Simulation summary

r2SCAN meta-GGA gives a La5Si3/Si(001) Schottky junction, with Pt segregation an interface energy E_int of -0.34 J/m². r2SCAN meta-GGA gives a TaSi2/Si(001) Schottky junction an interface energy E_int of 1.56 J/m².